Calculations on Ta7Li6 [R-3m] with PET-OMAD-S (machine-learned potential) yield an incompressibility of 97 GPa.
Calculations on orthorhombic Zr₂ZnCaN₄ [Cmcm] with r2SCAN yield a phonon cutoff frequency of 788 1/cm, an ωLO,max at Γ of 788 1/cm, a first moment of the normalized phonon density of states of 333 1/cm, a Debye temperature from the mean phonon frequency of 638 K, a width of the largest phonon bandgap of 10 1/cm and an E_ZPE of 61.9 meV per atom.
Calculations on CsAgSiF6 [P312] with PBEsol yield a polycrystalline shear modulus in the Voigt-Reuss-Hill approximation of 7.00 GPa, a polycrystalline Young's modulus (Hill) of 19.20 GPa, an elastic modulus C11 of 47.34 GPa, an elastic modulus C12 of 37.50 GPa and an elastic modulus C13 of 13.95 GPa.
Calculations on triclinic MoCu₂KCl₈ [P1̄] with r²SCAN+U+rVV10 yield an effective mass of electrons of 3.80 mₑ.
With r²SCAN+rVV10, we obtain for monoclinic AuIr₂La₆Te₃ [C2/m] a per-atom electron population of the occupied La(5d) states of 2.0, a La 5d-band center vs. EF (occupied states) of -2.58 eV, a per-atom electron population of the occupied La(4f) states of 0.2, a La 4f-band center vs. EF (occupied states) of -2.18 eV, a per-atom electron population of the occupied Ir(5d) states of 8.0 and an Ir 5d-band center vs. EF (occupied states) of -2.59 eV.
Calculations on cubic HfPtSr₂O₆ [Fm3̄m] with r²SCAN shifted to the HSE06 gap yield an optical absorption edge at 10 μm⁻¹ (direct transitions only) of 5.06 eV, an absorption coefficient at 589 nm from direct transitions of 0.00 per μm and an ideal PCE at 0.5 μm absorber thickness (direct transitions only) of 0.1 %.
With r2SCAN, we obtain for rhombohedral CrTl₃Na₃O₈ [R3̄m] an effective mass of electrons of 0.76 mₑ.
Calculations on monoclinic MgCuNa₂F₆ [P2₁/c] with r2SCAN yield a VB effective density of states at 300 K of 2e+21 cm⁻³, a VB1–VB2 splitting in the spin channel of the VBM of 0.00 eV and a splitting between the highest spin-up and highest spin-down valence states of 0.72 eV.
With r2SCAN, we obtain for tetragonal FeMnScGe₂ [I4̄m2] an incompressibility of 96 GPa.
Calculations on the (110) surface plane of tetragonal AlSmCaO₄ [I4mm] with r2SCAN (remark: about 1.6 eV less on a face of like energy; 4f levels left out) yield an E_vac − E_CBM (semilocal DFT) of 2.65 eV and a surface semilocal IP of 6.52 eV.
Calculations on orthorhombic CuLa₂C [Immm] with MACE-MPA-0 (machine-learned potential) (remark: without LO-TO splitting) yield an ω_max(Γ) of 636 1/cm.
With r²SCAN+rVV10, we obtain for orthorhombic Pd₂Ba₃As₃ [Cmcm] an unscreened Drude plasma energy of 1.95 eV, a smallest principal value of unscreened ħω_p of 0.48 eV, a position of the lowest plasmon resonance of 10.97 eV, a solar absorptance αs (opaque) of 63 %, a luminous transmittance of a 10 nm thick film of 40 % and a bandwidth of hyperbolic dispersion of 0.52 eV.
Calculations on monoclinic Ga₈Zn₂Ag [C2/m] with r2SCAN yield an unscreened Drude plasma energy of 6.02 eV, a smallest principal value of unscreened ħω_p of 4.96 eV, a position of the lowest plasmon resonance of 13.21 eV, a Q_LSP (−ε′/ε″) at 633 nm of 0.74, a solar absorptance αs (opaque) of 23 % and a luminous transmittance of a 10 nm thick film of 12 %.
With r2SCAN, we obtain for orthorhombic Ga₃Ru₂Ni [Cmmm] a magnitude of e²qQ/h at the Ru site of 1.64 MHz and a highest nuclear quadrupole resonance frequency of ruthenium of 0.439 MHz.
With r2SCAN, we obtain for monoclinic NaGdS₂O₈ [P2₁/m] an average Bader charge of Na of 0.91 e, an average Bader charge of Gd of 2.31 e, an average Bader charge of S of 4.09 e and an average Bader charge of O of -1.43 e.
Calculations on C10H22 [P-1] with r²SCAN+rVV10 yield a calculated electronic band gap of 7.1 eV.
With r²SCAN+rVV10, we obtain for the InTaO₄(010)–W(110) interface (remark: this method failed a lab check: a work of adhesion's change between two substrates) a separation work of 2.12 J/m^2, an effective work of adhesion min(W_sep, 2γ_metal) of 2.12 J/m^2 and a contact angle θ of 117 deg.
With r²SCAN+rVV10, we obtain for the (011) surface of β-ReCl4 [P2/c] (ending in Cl over Cl, Cl and Cl) a local magnetic moment of the topmost Re atoms of 1.26 μ_B.
With r²SCAN+rVV10, we obtain for ZnSnP₂(100) (I4̄2d) on top of AlInP₂(001) (P4̄m2) [zincblende (100)], coincidence cell 3 an ideal work of adhesion of 2.27 J/m^2, a minimum atom–atom separation across the interface of 2.36 angstrom and an interface dipole barrier of -0.20 eV.
Calculations on tetragonal RbCs₄I₅ [I4/mmm] with r²SCAN+rVV10 yield a mean Bader basin volume V_Bader of Cs of 42.0 Å3, a mean Bader basin volume V_Bader of Rb of 32.8 Å3 and a mean Bader basin volume V_Bader of I of 64.5 Å3.
With LDA, we obtain for Fe2AlSi [P4/mmm] a volume of 10 A^3/atom.
Calculations on GaSe [Pa-3] with vdW-DF-cx yield a net spin moment of 0.0 μB/atom.
Calculations on hexagonal SnAuSc [P6₃/mmc] with HSEsol yield a calculated electronic band gap of 0.0 eV.
Calculations on the (101) surface of LaNi2GeSb [P4/nmm] (no spin) with r2SCAN yield a surface energy of 1.2 J/m^2.
With r²SCAN+rVV10 with HSE06 band edges, we obtain for the CaO₂H₂(0001) (P3̄m1)/Ca₂Pt₃O₈(0001) (R3̄m) interface a valence band offset ΔEv (positive if lower in the substrate) of -2.50 eV and a conduction band offset ΔEc (positive if lower in the substrate) of 0.680 eV.
Calculations on tetragonal Ca₂KRbAs₂ [P4mm] with r²SCAN+rVV10 yield a dNN(Ca–As) of 2.94 angstrom, a dNN(K–As) of 3.37 angstrom and a dNN(Rb–As) of 3.40 angstrom.
Calculations on tetragonal MnLaBaO₄ [I4mm] with r2SCAN yield a net spin moment of 0.6 μB/atom.
Calculations on YTe3 [Cmcm] with MS2 yield a formation energy per atom of -1.0 eV/atom.
With r²SCAN with spin–orbit coupling, we obtain for tetragonal Ir₁₂FeCr₃ [P4/mmm] a magnetocrystalline anisotropy (MCA) of -1.9 meV per magnetic atom.
Calculations on trigonal OsAgNaCl₆ [P3̄1c] with r2SCAN yield a mean Bader basin volume V_Bader of Na of 8.8 Å3, a mean Bader basin volume V_Bader of Ag of 20.3 Å3, a mean Bader basin volume V_Bader of Os of 14.0 Å3 and a mean Bader basin volume V_Bader of Cl of 28.2 Å3.
Calculations on MgSiO3 post-perovskite [Cmcm] (at 1.5 GPa) with LDA yield a calculated minimum direct band gap of 5.267 eV. Measurements on MgSiO3 (enstatite, Pbca) at ambient pressure find a band gap of 8.8 eV (300 K, normal-incidence specular reflectance).
Calculations on tetragonal Sn₂Y₄Sb [I4̄2d] with r2SCAN yield a plasma energy of 1.46 eV, a r.m.s. Fermi speed of 1.91 ×10⁵ m/s, a ρλ of 47.8 ×10⁻¹⁶ Ω m², a lowest plasma frequency ωp of 1.42 eV, an ωp,max of 1.54 eV and a resistivity × MFP along the best axis of 42.3 ×10⁻¹⁶ Ω m².